Computed values

When NaMgUBr6 in P-31c is calculated with r2SCAN+U, the net magnetization is 0.12 T. When CuRuF5 in Imm2 is calculated with DFT (r2SCAN), the net magnetization is 0.24 T and the DOS spin polarization at E_F is -100 %. When La6MnBi2 in P-62m is calculated with r2SCAN+rVV10, the net magnetization is 0.053 T and the DOS spin polarization at E_F is 9 %. We ran r2SCAN+U on Ca2NpVO6 in P2_1/c and found that its net magnetization is 0.37 T. When TaCrP in Pnma is calculated with DFT (r2SCAN), the net magnetization is 0.52 T and the DOS spin polarization at E_F is 2 %. When CoIn2Sn in Cmcm is calculated with DFT (r2SCAN), the net magnetization is 0.078 T and the DOS spin polarization at E_F is 5 %. When FeCo5 in P4/mmm is calculated with DFT (r2SCAN), the net magnetization is 2.10 T and the DOS spin polarization at E_F is -59 %. We ran DFT (r2SCAN) on SrAcCu2F8 in I-4 and found that its net magnetization is 0.063 T and its DOS spin polarization at E_F is -100 %. When V12Ge3Sb in Pmmm is calculated with DFT (r2SCAN), the net magnetization is 0.047 T and the DOS spin polarization at E_F is -13 %. When ScUTe3 in Cmcm is calculated with r2SCAN+rVV10, the net magnetization is 0.23 T and the DOS spin polarization at E_F is 66 %. We ran DFT (r2SCAN) on Li3LaCe2S6 in C2/m and found that its net magnetization is 0.085 T. We ran r2SCAN+U+rVV10 on RbCaMn2I8 in P-3 and found that its net magnetization is 0.21 T and its DOS spin polarization at E_F is 100 %.